{"compound": "LaBi3O4Br4", "space_group": "Amm2, no. 38", "method": "r2SCAN shifted to the HSE06 gap + spin-orbit coupling", "refractive index along the a axis at 589 nm": 2.62, "refractive index n along [010] at λ = 589 nm": 2.61, "RI at 589 nm (along c)": 2.39}
{"compound": "ordered OsAs0.5P1.5", "space_group": "Pm, no. 6", "method": "r2SCAN shifted to the HSE06 gap", "refractive index n along [010] at λ = 589 nm": 4.16, "index of refraction at 589 nm for light polarized 34° from the c-axis": 4.62, "principal refractive index at 589 nm (35° from a)": 4.70}
{"compound": "Ba16Re6O37", "space_group": "C2/m, no. 12", "method": "r2SCAN shifted to the HSE06 gap", "principal refractive index at 589 nm (33° from a)": 2.25, "refractive index n along [010] at λ = 589 nm": 2.26, "index of refraction at 589 nm for light polarized 37° from the c-axis": 2.29}
{"compound": "Rb2MnSc2Se6", "space_group": "C2/m", "method": "r2SCAN+rVV10 shifted to the HSE06 gap", "refractive index n along [010] at λ = 589 nm": 2.63, "refractive index along the a axis at 589 nm": 2.63, "refractive index at 589 nm normal to the ab plane": 2.65}
{"compound": "yttrium orthoaluminate (YAlO3)", "space_group": "Pmc21, no. 26", "method": "r2SCAN shifted to the HSE06 gap", "refractive index along the a axis at 589 nm": 1.91, "refractive index n along [010] at λ = 589 nm": 1.88, "RI at 589 nm (along c)": 1.89, "observed": "YAlO3 (Pnma): refractive index 1.95 (298 K, Ce-activated), refractive index 1.95 (single crystal, at 370 nm, Ce-activated)"}
{"compound": "Ag2P3", "space_group": "C2/m, no. 12", "method": "r2SCAN shifted to the HSE06 gap", "principal refractive index at 589 nm (15° from a)": 3.95, "refractive index n along [010] at λ = 589 nm": 4.24, "index of refraction at 589 nm for light polarized 34° from the c-axis": 4.55}
{"compound": "Na4Lu(CO3)3F", "space_group": "Cc, no. 9", "method": "r2SCAN shifted to the HSE06 gap", "index of refraction at 589 nm for light polarized 8° from the c-axis": 1.50, "refractive index n along [010] at λ = 589 nm": 1.61, "refractive index at 589 nm nearly parallel to a*": 1.62}
{"compound": "C7H4N3OTl", "space_group": "P-1, no. 2", "method": "r2SCAN+rVV10 shifted to the HSE06 gap", "principal refractive index at 589 nm (24° from a)": 1.71, "index of refraction at 589 nm for light polarized 34° from the c-axis": 2.13, "n (λ = 589 nm, E at 50° to b)": 2.45}
{"compound": "Ca3Si3O8(OH)2", "space_group": "P-1", "method": "r2SCAN shifted to the HSE06 gap", "n (λ = 589 nm, E at 12° to b)": 1.63, "index of refraction at 589 nm for light polarized 53° from the c-axis": 1.65, "principal refractive index at 589 nm (37° from a)": 1.65}
{"compound": "RbCoRuF6", "space_group": "P-1, no. 2", "method": "r2SCAN+U shifted to the HSE06 gap", "principal refractive index at 589 nm (11° from a)": 1.58, "index of refraction at 589 nm for light polarized 37° from the c-axis": 1.58, "n (λ = 589 nm, E at 59° to b)": 1.64}
{"compound": "C13H11N3O2Os", "space_group": "P-1, no. 2", "method": "r2SCAN+rVV10 shifted to the HSE06 gap", "principal refractive index at 589 nm (25° from a)": 1.74, "n (λ = 589 nm, E at 21° to b)": 2.12, "index of refraction at 589 nm for light polarized 18° from the c-axis": 2.26}
{"compound": "Ba2NiMnClF7", "space_group": "P21/m, no. 11", "method": "r2SCAN+U shifted to the HSE06 gap", "refractive index at 589 nm nearly parallel to a*": 1.59, "refractive index n along [010] at λ = 589 nm": 1.61, "index of refraction at 589 nm for light polarized 5° from the c-axis": 1.65}
{"compound": "C10H20Cl2CuN4O10", "space_group": "P-1", "method": "r2SCAN+rVV10 shifted to the HSE06 gap", "principal refractive index at 589 nm (33° from a)": 1.51, "principal refractive index at 589 nm (57° from a)": 1.74, "n (λ = 589 nm, E at 29° to b)": 1.83}
{"compound": "C6H11N3", "space_group": "C2/c, no. 15", "method": "r2SCAN+rVV10 shifted to the HSE06 gap", "refractive index approximately perpendicular to (001) at a wavelength of 589 nm": 1.61, "principal refractive index at 589 nm (4° from a)": 1.68, "refractive index n along [010] at λ = 589 nm": 1.71}
{"compound": "Cs3La2CeTe6", "space_group": "C2/m, no. 12", "method": "r2SCAN+rVV10 shifted to the HSE06 gap", "refractive index at 589 nm normal to the ab plane": 2.27, "refractive index n along [010] at λ = 589 nm": 2.39, "refractive index along the a axis at 589 nm": 2.39}
{"compound": "C18H8B2N4O4", "space_group": "P-1, no. 2", "method": "r2SCAN+rVV10 shifted to the HSE06 gap", "index of refraction at 589 nm for light polarized 14° from the c-axis": 0.92, "principal refractive index at 589 nm (35° from a)": 1.95, "n (λ = 589 nm, E at 50° to b)": 2.05}
{"compound": "La3CuO6", "space_group": "P2/m", "method": "r2SCAN shifted to the HSE06 gap", "principal refractive index at 589 nm (49° from a)": 2.07, "index of refraction at 589 nm for light polarized 35° from the c-axis": 2.41, "refractive index n along [010] at λ = 589 nm": 2.50}
{"compound": "NiTiMoO6", "space_group": "P42nm, no. 102", "method": "r2SCAN+U shifted to the HSE06 gap", "refractive index for 589 nm light polarised normal to the c axis": 2.84, "RI at 589 nm (along c)": 2.86}
{"compound": "CaY2Ge4O12", "space_group": "Cmme", "method": "r2SCAN shifted to the HSE06 gap", "refractive index along the a axis at 589 nm": 1.78, "refractive index n along [010] at λ = 589 nm": 1.79, "RI at 589 nm (along c)": 1.80}
{"compound": "In2SiF6", "space_group": "P63mc, no. 186", "method": "r2SCAN shifted to the HSE06 gap", "refractive index for 589 nm light polarised normal to the c axis": 1.81, "RI at 589 nm (along c)": 1.80}
{"compound": "RbK4CuO2Se", "space_group": "P4/mmm, no. 123", "method": "r2SCAN+rVV10 shifted to the HSE06 gap", "refractive index for 589 nm light polarised normal to the c axis": 1.80, "RI at 589 nm (along c)": 1.84}
{"compound": "K2MnHf2Se6", "space_group": "C2/m, no. 12", "method": "r2SCAN+rVV10 shifted to the HSE06 gap", "refractive index at 589 nm normal to the ab plane": 2.46, "refractive index along the a axis at 589 nm": 3.03, "refractive index n along [010] at λ = 589 nm": 3.08}
{"compound": "LiNbTeO6", "space_group": "R3, no. 146", "method": "r2SCAN shifted to the HSE06 gap", "refractive index for 589 nm light polarised normal to the c axis": 2.15, "RI at 589 nm (along c)": 2.16}
{"compound": "C15H15BrO3", "space_group": "P21, no. 4", "method": "r2SCAN+rVV10 shifted to the HSE06 gap", "principal refractive index at 589 nm (26° from a)": 1.63, "refractive index n along [010] at λ = 589 nm": 1.74, "index of refraction at 589 nm for light polarized 14° from the c-axis": 1.88}
{"compound": "Cs2CuF4", "space_group": "Cmce", "method": "r2SCAN shifted to the HSE06 gap", "refractive index along the a axis at 589 nm": 1.52, "refractive index n along [010] at λ = 589 nm": 1.54, "RI at 589 nm (along c)": 1.54}
{"compound": "Na5TiCl8", "space_group": "Cmmm, no. 65", "method": "r2SCAN+U+rVV10 shifted to the HSE06 gap", "refractive index along the a axis at 589 nm": 1.67, "refractive index n along [010] at λ = 589 nm": 1.65, "RI at 589 nm (along c)": 1.68}
{"compound": "C12H11CdN5O6", "space_group": "P-1", "method": "r2SCAN+rVV10 shifted to the HSE06 gap", "refractive index n at 589 nm for polarisation normal to (100)": 1.60, "index of refraction at 589 nm for light polarized 35° from the c-axis": 1.78, "n (λ = 589 nm, E at 46° to b)": 1.88}
{"compound": "KSb2O4(PO4)", "space_group": "C2/c, no. 15", "method": "r2SCAN shifted to the HSE06 gap", "principal refractive index at 589 nm (19° from a)": 1.73, "index of refraction at 589 nm for light polarized 13° from the c-axis": 1.74, "refractive index n along [010] at λ = 589 nm": 1.74}
{"compound": "NaGdGe2O6", "space_group": "C2/c, no. 15", "method": "r2SCAN shifted to the HSE06 gap", "index of refraction at 589 nm for light polarized 7° from the c-axis": 1.74, "refractive index n along [010] at λ = 589 nm": 1.76, "refractive index at 589 nm nearly parallel to a*": 1.77}
{"compound": "Cs2Zn2Si8O19", "space_group": "C2", "method": "r2SCAN shifted to the HSE06 gap", "principal refractive index at 589 nm (37° from a)": 1.59, "refractive index n along [010] at λ = 589 nm": 1.59, "index of refraction at 589 nm for light polarized 20° from the c-axis": 1.60}
{"compound": "V2OF5", "space_group": "P1, no. 1", "method": "r2SCAN+U shifted to the HSE06 gap", "refractive index at 589 nm nearly parallel to a*": 1.69, "n (λ = 589 nm, E at 40° to b)": 1.71, "index of refraction at 589 nm for light polarized 41° from the c-axis": 2.38}
{"compound": "BaSrGdNbO6", "space_group": "P-1", "method": "r2SCAN shifted to the HSE06 gap", "n (λ = 589 nm, E at 32° to b)": 2.08, "index of refraction at 589 nm for light polarized 11° from the c-axis": 2.08, "principal refractive index at 589 nm (30° from a)": 2.10}